r2SCAN run on Ba2Sn2TeS3 in Pc finished: magnetic moment per formula unit = 0.00 μB
r2SCAN run on BiGaO3 in Pmc21 finished: magnetic moment per formula unit = 0.00 μB
LDA (VWN) run on Fe3Pt2 in Immm (remark: another spin order may be lower) finished: magnetic moment per formula unit = 8.97 μB
r2SCAN run on Hf36P17SbSn18 in P-3m1 finished: magnetic moment per formula unit = 0.00 μB
r2SCAN run on Fe2Ga3Mn in P4/mmm finished: magnetic moment per formula unit = 0.00 μB
TASK run on CrIr9V2 in P4/mmm finished: magnetic moment per formula unit = 2.13 μB
HSE06 run on Cu4Rh3Sb(SO4)8 in C2/m finished: magnetic moment per formula unit = 0.00 μB
r2SCAN run on CoGa4Y in Pmma finished: magnetic moment per formula unit = 0.00 μB
BEEF-vdW run on B19 PtTi finished: magnetic moment per formula unit = 0.00 μB
r2SCAN run on Ag2MnCrSe4 in R3m (remark: the magnetic order is undecided) finished: magnetic moment per formula unit = 7.00 μB
r2SCAN run on AsRbZn in P-6m2 finished: magnetic moment per formula unit = 0.00 μB
r2SCAN run on Na2Cd2F7 in Cmmm finished: magnetic moment per formula unit = 1.00 μB